Compound, Space group, Method, Conventional cell volume (Z = 2) [Å³]
BaCu2P2, P4/nmm, r2SCAN meta-GGA, 182.4